{"formula": "MgPt4Ni2Pd2", "sg": "Imm2", "xc": "HSE06", "conventional cell volume (18 atoms) [Å³]": 262.2}
{"formula": "C9H7N3", "sg": "P-1", "xc": "r²SCAN+rVV10", "conventional cell volume [Å³]": 384.2, "number of atoms in the cell": 38}
{"formula": "Mn2Fe3Pt2Ni", "sg": "Pmm2", "xc": "r²SCAN", "remark": "not the ground state", "conventional cell volume (Z = 1) [Å³]": 108.6}
{"formula": "Sn2PbCdSe4", "sg": "Cmmm", "xc": "vdW-DF-cx", "conventional cell volume (Z = 2) [Å³]": 425.3}
{"formula": "Ag2Sn", "sg": "Pnma", "xc": "r²SCAN", "conventional cell volume [Å³]": 237.6, "number of formula units Z": 4, "volume per atom [Å³]": 19.80}
{"formula": "Ag5Fe3Ga2S10", "sg": "Pm", "xc": "r²SCAN+rVV10", "conventional cell volume [Å³]": 415.2, "number of formula units Z": 1}
{"formula": "Ce4WO10", "sg": "I4/m", "xc": "r²SCAN+U", "conventional cell volume [Å³]": 381.9, "number of formula units Z": 2}
{"formula": "BaGeF4", "sg": "P4/mmm", "xc": "SevenNet-l3i5 (machine-learned potential)", "conventional cell volume (Z = 1) [Å³]": 102.3}
{"formula": "Mn2SeTe", "sg": "P3m1", "xc": "MACE-MPA-0 (machine-learned potential)", "remark": "not the ground state", "conventional cell volume [Å³]": 118.6, "number of formula units Z": 1}
{"formula": "Y2Mn2CoRuGe4", "sg": "C222", "xc": "r²SCAN", "conventional cell volume (Z = 2) [Å³]": 340.5, "volume per atom [Å³]": 17.03}
{"formula": "AgCuHgSnSe4", "sg": "I-4", "xc": "r²SCAN", "conventional cell volume [Å³]": 421.6, "number of atoms in the cell": 16, "volume per atom [Å³]": 26.35}
{"formula": "Al4Te2SeS", "sg": "Pm", "xc": "PBE", "conventional cell volume (8 atoms) [Å³]": 233.2}
{"formula": "Li3GaAlInO6", "sg": "Cm", "xc": "PBEsol", "conventional cell volume (Z = 2) [Å³]": 224.1}
{"formula": "ScMn3Ag12", "sg": "P4/mmm", "xc": "PBEsol", "remark": "not the ground state", "conventional cell volume (16 atoms) [Å³]": 267.3, "volume per atom [Å³]": 16.71}
{"formula": "CsRbCoI4", "sg": "P2_1/m", "xc": "r²SCAN+U+rVV10", "conventional cell volume [Å³]": 606.9, "number of atoms in the cell": 14}
{"formula": "TiScBr6", "sg": "R-3", "xc": "r²SCAN+D3(BJ)", "conventional cell volume (hexagonal axes, 24 atoms) [Å³]": 654.3}